{"compound": "Sr2Pd6BP", "space_group": "R-3m", "method": "r²SCAN", "mean Bader basin volume (Sr) [Å³]": 17.7, "mean Bader basin volume (Pd) [Å³]": 19.9, "mean Bader basin volume (B) [Å³]": 7.0, "mean Bader basin volume (P) [Å³]": 17.5}
{"compound": "Y₂MoCoSi₂C", "space_group": "Cm, monoclinic", "method": "r²SCAN", "mean Bader basin volume (Y) [Å³]": 14.9, "mean Bader basin volume (Mo) [Å³]": 17.4, "mean Bader basin volume (Co) [Å³]": 14.1, "mean Bader basin volume (Si) [Å³]": 20.4, "mean Bader basin volume (C) [Å³]": 13.6}
{"compound": "Au₂ZrGe", "space_group": "P4/mmm, tetragonal", "method": "r²SCAN", "mean Bader basin volume (Au) [Å³]": 20.3, "mean Bader basin volume (Zr) [Å³]": 13.9, "mean Bader basin volume (Ge) [Å³]": 19.0}
{"compound": "AgPbF₄", "space_group": "I4/mcm, tetragonal", "method": "r²SCAN", "mean Bader basin volume (Ag) [Å³]": 16.7, "mean Bader basin volume (Pb) [Å³]": 19.9, "mean Bader basin volume (F) [Å³]": 14.4}
{"compound": "C₁₃H₁₅Cl₄N₃O₂Sn", "space_group": "P-1, triclinic", "method": "r²SCAN+rVV10", "mean Bader basin volume (N) [Å³]": 12.6, "mean Bader basin volume (H) [Å³]": 5.8, "mean Bader basin volume (Sn) [Å³]": 11.9, "mean Bader basin volume (C) [Å³]": 9.6, "mean Bader basin volume (O) [Å³]": 16.8, "mean Bader basin volume (Cl) [Å³]": 33.5}
{"compound": "Ti₄Mn₃Al", "space_group": "P4/mmm, tetragonal", "method": "r²SCAN", "mean Bader basin volume (Ti) [Å³]": 10.8, "mean Bader basin volume (Mn) [Å³]": 17.4, "mean Bader basin volume (Al) [Å³]": 18.7}
{"compound": "La₆SbS₄", "space_group": "Cmcm, orthorhombic", "method": "r²SCAN+rVV10", "mean Bader basin volume (La) [Å³]": 25.4, "mean Bader basin volume (Sb) [Å³]": 43.8, "mean Bader basin volume (S) [Å³]": 27.8}
{"compound": "SmCuIn", "space_group": "P-62m, hexagonal", "method": "r²SCAN", "mean Bader basin volume (Sm) [Å³]": 20.0, "mean Bader basin volume (Cu) [Å³]": 20.2, "mean Bader basin volume (In) [Å³]": 25.0}